DFT results

| Formula | Symmetry | Case | Method | Result |
|---|---|---|---|---|
| TlTaF6 | R-3m | - | r²SCAN | modulus of elasticity in shear 8 GPa; Young's modulus E 21 GPa |
| Y2InSe | Cmcm | - | r²SCAN | modulus of elasticity in shear 38 GPa; Young's modulus E 97 GPa |
| Ba4SeS2Te | Pmmm | - | HSE06 | average distance d_avg from S to the 6 nearest atoms 3.322 angstrom |
| Zr3S2Se3Te | Cm | sheet, 2 layers | r2SCAN+D3(BJ) | energy of cleavage 0.3 J/m² |
| inverse spinel FeGa2O4 | Imma | - | r2SCAN+U | modulus of elasticity in shear 78 GPa; Young's modulus E 207 GPa |
| Cd(ClO4)2 | P-3m1 | - | HSE06 | theoretical smallest direct gap 5.36 eV |
| Nb2RuMo | Pmmm | - | vdW-DF2 | transverse elastic wave velocity in the polycrystal 2.835 km s⁻¹; Debye characteristic temperature from elastic data 365.3 K |
| Rb2AgZnF6 | I4/mmm | - | r²SCAN | mean atomic volume 15 Å³/atom |